First-principles data

Ba2GeS4 in Pnma, #62 by r2SCAN+rVV10 -> zz component of the Ge electric-field-gradient tensor in its principal axis system 1.72 ×10²¹ V/m², ηQ(Ge) 0.17, magnitude of CQ(Ge) 8.16 MHz, highest nuclear quadrupole resonance frequency of germanium 1.36 MHz
Tc9Al10Ge8 in I4mm, #107 by r²SCAN -> ΔEf -0.5 eV per atom